First-principles data

ZrTeSe₄ (C2/m, monoclinic); r2SCAN+rVV10; in-plane electron mass: 0.17 m₀; conduction-band density-of-states effective mass: 0.25 m₀; effective DOS N_c (T = 300 K): 3.2e+18 per cm³; energy separation between the two lowest conduction bands: 0.23 eV; effective mass of a hole (m*_h): 0.22 m₀; in-plane hole effective mass m*_h,∥: 0.17 m₀
CuPtCl6 (C2/m); r2SCAN+rVV10; in-plane electron mass: 17 m₀; conduction-band density-of-states effective mass: 14 m₀; effective DOS N_c (T = 300 K): 1.4e+21 per cm³; splitting between the lowest CB and the next like-spin CB: 0.66 eV; effective mass of a hole (m*_h): 1.5 m₀; in-plane hole effective mass m*_h,∥: 1.0 m₀